DFT results

## B2 strontium sulfide, mobile holes (h⁺)
r2SCAN + SOC results
Seebeck coefficient at 900 K (doping 1e+18 per cm³): 697 μV/K
Seebeck coefficient at 900 K (doping 1e+19 per cm³): 499 μV/K
Seebeck coefficient at 900 K (doping 1e+20 per cm³): 305 μV/K
Seebeck coefficient at 900 K (doping 1e+21 per cm³): 145 μV/K

## Mn3Sn2 in Pnma, (100) surface, ending in Sn over MnSn
r2SCAN meta-GGA results
tensile surface stress averaged over directions: 0.8 N/m

## monoclinic rubidium ozonide(001) surface in P21/c, O-terminated, with O and Rb beneath
r2SCAN meta-GGA results
theoretical gap at face: 1.65 eV

## trigonal Cs3TlAu6S5 in P31m
r2SCAN+rVV10 results
elastic constant (C11): 31.3 GPa
elastic constant (C12): 14.8 GPa
elastic constant (C13): 13.9 GPa
elastic constant (C33): 14.2 GPa
elastic constant (C44): 10.6 GPa
elastic constant (C15): -5.2 GPa

## tetragonal Sr3SnSe4 in P4/mmm, n-type carriers
HSE06 + SOC results
highest power factor over relaxation time (300 K): 8.5 ×10¹⁰ W/(m K² s)
highest power factor over relaxation time (600 K): 16 ×10¹⁰ W/(m K² s)
highest power factor over relaxation time (900 K): 34 ×10¹⁰ W/(m K² s)

## La6CrGe2Se14 in P1
r2SCAN+rVV10 results
band centre from the valence band top (filled shells, Ge 4s): -10.61 eV
electrons per atom (filled shells, Ge 4p): 2.2
electrons per atom (filled shells, Se 4p): 4.5
band centre from the valence band top (filled shells, Se 4p): -3.22 eV

## Ni3Zn2Al2 in R-3m
r2SCAN meta-GGA results
resistivity times mean free path along worst axis: 15.1 ×10⁻¹⁶ Ω m²

## rhombohedral Y2PI2(0001) surface in R-3m
r2SCAN+rVV10 results
work function: 3.97 eV

## cubic AlTi3N4 in Pm-3m
r2SCAN meta-GGA results
bulk modulus: 287 GPa

## tetragonal ScHfSb(001) surface in P4/nmm, Sc-terminated, with Sb beneath
r2SCAN meta-GGA results
work function: 2.84 eV

## tetragonal LaPd4Ag2 in I4/mmm
r2SCAN meta-GGA results
shear modulus: 31.0 GPa
Young's modulus: 85.8 GPa
Poisson ratio: 0.38
density: 10.2 g/cm³
hydrostatic bulk modulus: 122 GPa
universal anisotropy index: 0.78

## orthorhombic copper germanium sulfide in Imm2, Al substitutional on Ge
r2SCAN with HSE06 band edges results
transition level above valence band (0/-1): 0.04 eV
transition level below conduction band (0/-1): 0.61 eV

## 2H-tungsten diselenide, Ta-vacancy pair (Ta_W–V_Se)
HSE06 hybrid DFT results
binding energy (positive if they attract) (Fermi level at the valence band's top): 0.09 eV
binding energy (positive if they attract) (Fermi level at mid-gap): 0.09 eV
binding energy (positive if they attract) (Fermi level at the conduction band's bottom): -0.21 eV
binding energy (positive if they attract) (between neutral defects): 0.09 eV

## tetragonal AgCuZnSiTe4 in I-4, mobile holes (h⁺)
HSE06 + SOC results
Seebeck coefficient at 900 K (doping 1e+18 per cm³): 437 μV/K
Seebeck coefficient at 900 K (doping 1e+19 per cm³): 402 μV/K
Seebeck coefficient at 900 K (doping 1e+20 per cm³): 226 μV/K
Seebeck coefficient at 900 K (doping 1e+21 per cm³): 98 μV/K

## C8H5ClN2O2 in P21/c
r2SCAN+rVV10 results
energy of formation: -0.17 eV per atom

## rhombohedral CdHg3Se4 in R3m
DFT (PBEsol) results
volume: 28.8 Å³ per atom

## hexagonal Co(0001) covered by rock-salt MgO(100)
r2SCAN+rVV10 results
remark: this method missed its lab check
static permittivity of the film along the normal: 9.81

## orthorhombic Cr2Ni5Ru in Immm
r2SCAN meta-GGA results
net moment: 0.61 μB per atom

## monoclinic Tl2Ce2PaS6 in C2/m
r2SCAN+rVV10 results
energy of formation: -1.70 eV per atom

## tetragonal lead(II) oxide in I4/m
r2SCAN meta-GGA results
theoretical widest gap near the Fermi level: 1.663 eV
theoretical gap between filled and empty levels: 1.663 eV
expt.: PbO (phase not stated): band gap = 2.8 eV

## monoclinic CuNb2Se4S2 in C2/m
HSE06 hybrid DFT results
sizes of the largest moments within atomic spheres (Cu): 0.32 μB
sizes of the largest moments within atomic spheres (Se): 0.11 μB

## C10H10AuN2S8 in P-1
r2SCAN meta-GGA results
remark: doubtful: it includes the strain energy of another functional's geometry
energy of formation: -0.01 eV per atom

## triclinic Hg2OS in P1
r2SCAN+rVV10 results
volume: 20.8 Å³ per atom

## cubic Nb4Ga2C in Fd-3m
r2SCAN meta-GGA results
absorption of a small sphere in water (400 to 700 nm): 12 μm²/μm³
absorption of a small sphere in water (700 to 1350 nm): 3.8 μm²/μm³

## monoclinic bismuth stannate in C2/m
MACE-MPA-0 (machine-learned potential) results
lowest optical phonon at the zone centre (negative if imaginary): 40.44 cm⁻¹

## VCr2Ga in Ama2, at 300 K
r2SCAN meta-GGA results
frequency below which heat is carried (50%): 122 cm-1
frequency below which heat is carried (90%): 202 cm-1

## triclinic Y2MgCrO6 in P-1
r2SCAN+U results
elastic constant (C24): 0.8 GPa
elastic constant (C25): -11.6 GPa
elastic constant (C26): -36.2 GPa
elastic constant (C34): -1.9 GPa
elastic constant (C35): -27.8 GPa
elastic constant (C36): -14.8 GPa

## AgVP2O7 in P21/c, (10-1) surface, ending in O (out of PO) over O, P (out of PO), O, O, P, 3 O, AgV, AgV, 3 O, P, O, O and PO
r2SCAN+U results
theoretical gap at face: 1.42 eV

## VNi2Ga on InAs(110)
r2SCAN meta-GGA results
interface energy: 0.70 J/m²

## cubic Pd6AuBi in Fm-3m
r2SCAN meta-GGA results
absorption of a small sphere in water (400 to 700 nm): 15 μm²/μm³
absorption of a small sphere in water (700 to 1350 nm): 3.5 μm²/μm³

## Eu3Mn2CmO8 in Amm2
r2SCAN+U results
states at Fermi level with spin-orbit coupling: 1.30 per eV per atom

## tetragonal ZrGa2 in I41/amd
r2SCAN meta-GGA results
nearest neighbours (Ga–Ga): 2.76 Å
nearest neighbours (Zr–Ga): 2.79 Å